* TlAgNpBr6 [P-31c]: r2SCAN+rVV10 shifted to the HSE06 gap calculated absorption onset relative to the band gap 0.11 eV, energy at which direct absorption first reaches 10 per micrometre 4.01 eV, direct contribution to the absorption coefficient at 589 nm 0.67 per μm, ideal solar conversion efficiency of a 0.5 micron thick PV cell without phonon-assisted absorption 18.8 %
* K2PdP2 [Cmcm], wavelength: 630, thickness: 500, diameter: 5, bias: 0, gap: HSE06, bands: semilocal: a photodiode's simulation (drift-diffusion, with HSE06's gap and AMSET on r2SCAN's bands) bandwidth (BW) as a photodiode 1.99 GHz, quantum efficiency under 630 nm illumination 20 %, efficiency-bandwidth product 0.40 GHz, saturation current density J_sat 558.9 A/cm²
* Y3AgN [Imma]: DFT (r2SCAN) D_calc 5.97 g/cm3, energy relative to competing phases -4 meV/atom, cohesive energy 4.93 eV per atom, DOS at EF 0.76 per eV per atom
* ScGeNbO6 [P42nm]: DFT (r2SCAN) (remark: signs depend on the cell's orientation) lattice-mediated part of the Pockels coefficient r33 5.13 pm/V, lattice-mediated part of the Pockels coefficient r13 0.98 pm/V, lattice-mediated part of the Pockels coefficient r51 0.64 pm/V